Computed values

formula; functional; mean layer spacing [angstrom]
1T'-molybdenum ditelluride; r2SCAN+D3(BJ); 6.982